An In_Sn center (site 1 of 4) in Sr-Y-Sn compound SrY2Sn9 [P4/mmm] (1/18 substitution) was studied in r2SCAN+SOC, where its average DOS within approximately ±0.4 eV of the Fermi level equals 0.434 states/eV per atom. Within r2SCAN+rVV10, the (3 1 0) surface plane of lead tin oxide (PbSn3O8) [Immm] (remark: may be polar) is found to have an E_surf of 1.61 J/m2. rubidium cerium titanium sulfide (RbCeTiS4) [P21/m] was studied in r2SCAN+rVV10, where its E_above_hull equals 28 meV atom⁻¹, its atomisation energy per atom equals 5.07 eV per atom and its ρ_calc equals 3.46 g/cm^3. NiAs-type PtSn [P63/mmc] was studied in r2SCAN, where its position of the reflectivity dip equals 520 nm and its R at the reflectance dip equals 56 %. yttrium zirconium nitride (YZr2N3) [C2/m] was studied in RPBE, where its E_ads(C) from RPBE equals 2.75 eV. AgBi(SO4)2 [R-3] was studied in r2SCAN, where its hole effective mass in the ab plane equals 4.1 m0 and its m_h* (∥ c) equals 2.7 m0. Cmcm Nb2B3(010) on R-3m B(01-12) was studied in r2SCAN+rVV10 (remark: this method failed a lab check: work of separation), where its ideal work of separation (W_sep) equals 4.03 J/m2. the Fe-Co-Pt compound Fe2CoPt8 [C2/m] was studied in r2SCAN, where its magnetic polarization J equals 0.84 T and its spin polarization of the density of states at the Fermi level equals -39 %. Within r2SCAN, FeCo2Al8 [Immm] is found to have a magnetic moment per atom of 0.00 μB per atom. Within r2SCAN with HSE06 band edges, a V_O center in lutetium aluminum oxide (Lu3AlO6) [Cmc21] (8b site (0.16, 0.02, 0.27)) (remark: further charges may be stable) is found to have a (+2/+1) double donor level above the valence band of 3.30 eV, a (+2/+1) double donor level below the conduction band of 2.49 eV, a (+1/0) donor level above the valence band of 4.15 eV and a (+1/0) donor level below the conduction band of 1.64 eV. the YZn(100) (Pm-3m)/LiF(100) (Fm-3m) interface was studied in r2SCAN+rVV10 (remark: this method failed a lab check: work of separation), where its ideal work of separation (W_sep) equals 0.290 J/m2. Within r2SCAN, ZnMgSeS [P3m1] is found to have a Zn–S nearest-neighbor distance of 2.41 Å, a Mg–S nearest-neighbor distance of 2.45 Å and a Zn–Se nearest-neighbor distance of 2.45 Å. Electrons in ZnAl2S4 [Fd-3m] was studied in HSE06 + SOC, where its Seebeck coefficient at 900 K and a carrier concentration of 1e+18 cm⁻³ equals -624 μV K⁻¹, its Seebeck coefficient at 900 K and a carrier concentration of 1e+19 cm⁻³ equals -427 μV K⁻¹, its Seebeck coefficient at 900 K and a carrier concentration of 1e+20 cm⁻³ equals -236 μV K⁻¹ and its Seebeck coefficient at 900 K and a carrier concentration of 1e+21 cm⁻³ equals -91 μV K⁻¹. Experiment gives InN (P63mc) a = 3.545 Å (300 K) and a density of 6.81 g/cm³ (298 K). wurtzite indium nitride [P63mc] was studied in r2SCAN, where its unit-cell edge length a equals 3.551 Å, its unit-cell edge length c equals 5.728 Å, its ρ_calc equals 6.839 g/cm^3, its nearest-neighbor distance averaged over all atoms equals 2.164 Å, its minimum first-shell coordination distance d_min of In equals 2.164 Å and its first-shell In bond distance (max.) equals 2.173 Å. Cu3O2(BO3) [P21/c] was studied in r2SCAN, where its ΔE_f equals -1.22 eV per atom. Within PET-OMAD-S (machine-learned potential), Ga2In2PAs3 [R3m] ((10-10) plane strained biaxially by +3%, remaining dimensions unchanged) is found to have a minimum optical phonon frequency ω_min at the Γ point (imaginary modes negative) of 38.13 1/cm. AgLi2AsI6 [R-3] (P = 6 GPa) was studied in TASK, where its calculated energy gap equals 2.37 eV. Bi2NiRuO8 [Cmmm] was studied in r2SCAN+U, where its EFG tensor eigenvalue V_zz for Bi equals 20.2 ×10²¹ V/m², its bismuth electric field gradient (EFG) asymmetry parameter equals 0.70, its abs(C_Q) for Bi equals 207 MHz, its highest pure quadrupole resonance frequency of bismuth equals 33.0 MHz, its EFG tensor eigenvalue V_zz for Ni equals -5.96 ×10²¹ V/m² and its nickel electric field gradient (EFG) asymmetry parameter equals 0.10. the Sm-Tl compound Sm5Tl2 [C2/c] was studied in r2SCAN (remark: with spin-orbit coupling), where its formation energy with respect to competing phases equals 52 meV atom⁻¹. CdZn2OTe2 [Imm2] was studied in AM05, where its average DOS within approximately ±0.4 eV of the Fermi level equals 0.076 states/eV per atom. SnGe3SSe3 [Cm] was studied in PBEsol+SOC (remark: doubtful: the gap is so narrow that the bands may be crossed or inverted), where its calculated minimum vertical band gap equals 0.048 eV. ZrRuTe [F-43m] (+2.4% uniaxial strain along [111]) was studied in N12, where its minimum optical phonon frequency ω_min at the Γ point (imaginary modes negative) equals 178.2 1/cm. Within r2SCAN, the (1 1 0) surface plane of barium scandium oxide (BaScO3) [Pm-3m] (terminated by half a plane of O over BaScO) is found to have a work function of 5.69 eV. Within r2SCAN, the Sc-Ti-Al compound ScTiAl6 [P4/mmm] is found to have a bulk modulus B of 104 GPa. Within r2SCAN, yttrium iridium silicide (YIrSi) [P21/c] is found to have a C_abs/V of a small sphere in water (400–700 nm) of 13 μm²/μm³ and a C_abs/V of a small sphere in water (700–1350 nm) of 3.8 μm²/μm³. Within r2SCAN, SrPdGa4 [Pmma] is found to have a volume of 20.1 Å³ per atom. Within r2SCAN, strontium lanthanum germanide (Sr3La2Ge4) [P21/c] is found to have a first-neighbor distance r(Ge–Ge) of 2.57 Å, a La–Ge nearest-neighbor distance of 3.05 Å and a Sr–Ge nearest-neighbor distance of 3.25 Å. La2Bi4O9 [C2] was studied in r2SCAN, where its high-frequency dielectric constant equals 5.50, its lattice contribution to the static dielectric constant equals 34.4, its refr. index equals 2.35, its optical birefringence equals 0.091, its sub-bandgap reflectance equals 0.162 and its electronic polarizability α_e equals 36.3 Å³ per formula unit. A H_i center in Tl2GeSe3 [P-1] was studied in HSE06, where its (+1/-1) transition level above the valence band equals 0.99 eV and its (+1/-1) transition level below the conduction band equals 0.61 eV. the Li-Eu-Bi compound LiEuBi [Pnma] was studied in r2SCAN+rVV10, where its abs(m_spin) on Eu (SOC) equals 6.89 μ_B and its total spin magnetic moment with spin-orbit coupling equals 6.99 μB per formula unit. AgS2 [C2/m] was studied in r2SCAN+rVV10 shifted to the HSE06 gap, where its refractive index n along [010] at λ = 589 nm equals 1.43, its refractive index at 589 nm normal to the ab plane equals 2.90 and its index of refraction along a at a wavelength of 589 nm equals 3.95. Within r2SCAN, the Ti-V compound TiV [P21/m] is found to have a plasma frequency ω_p of 2.40 eV, a square root of the mean-square Fermi velocity of 1.78 ×10⁵ m/s, a ρλ of 17.1 ×10⁻¹⁶ Ω m², a smallest intraband plasma frequency of 1.92 eV, a maximum plasma energy ħω_p of 2.85 eV and a resistivity–mean free path product along the best axis of 12.4 ×10⁻¹⁶ Ω m².